At the GGA-PBEsol level, rhombohedral CoCu5S8 (R-3m, No. 166) shows a cell volume V (hexagonal axes, 42 atoms) of 656.4 Å³ and a volume per atom of 15.63 Å³.
According to rev-vdW-DF2, monoclinic Ti2IClBr4 (Pm, No. 6) has a cell volume V of 232.2 Å³, a number of atoms in the cell of 8 and a volume per atom of 29.02 Å³.
According to r²SCAN, trigonal magnesium oxide (P3m1, No. 156) has a cell volume V of 142.2 Å³ and a number of atoms in the cell of 12.
At the rigid-ion Morse (force field) level, tetragonal silica (I41/amd, No. 141) (remark: doubtful: it relaxed to a cell whose proportions differ from the given one's by over 8%) shows a cell volume V of 107.6 Å³ and a number of formula units Z of 4.
At the r2SCAN+rVV10 level, orthorhombic IrN3F3 (P212121, No. 19) shows a cell volume V (Z = 8) of 800.2 Å³.
According to PET-MAD-S 1.6 (machine-learned potential), Mg3RhAg2 (P4/mmm) has a cell volume V of 100.3 Å³ and a number of atoms in the cell of 6.
At the SCAN level, SnSiO4 (Cmmm) shows a cell volume V (12 atoms) of 117.9 Å³ and a volume per atom of 9.829 Å³.
According to GGA-PBE, monoclinic ordered CdSe0.5S0.5 (Cm, No. 8) has a cell volume V of 443.0 Å³ and a number of atoms in the cell of 16.
At the r2SCAN+rVV10 level, trigonal CrHfTiO7 (P-3, No. 147) shows a cell volume V (Z = 4) of 508.4 Å³.
At the r²SCAN level, tetragonal LaNiN (P42/mmc, No. 131) shows a cell volume V of 98.64 Å³, a number of formula units Z of 2 and a volume per atom of 16.44 Å³.
According to HSE06+D3(BJ), trigonal HfSnSe3Te (P3m1, No. 156) has a cell volume V of 151.6 Å³ and a number of formula units Z of 1.
According to GGA-PBE, tetragonal titanium(III) oxide (P-4m2, No. 115) has a cell volume V of 46.65 Å³, a number of formula units Z of 1 and a volume per atom of 9.330 Å³.